Simulation summary

With DFT-r2SCAN, we obtain for FeRuIrAl in F-43m an average volume per atom of 13.3 Å³ per atom.
With DFT-r2SCAN, we obtain for ScNiPdZn intermetallic in F-43m an average volume per atom of 14.7 Å³ per atom.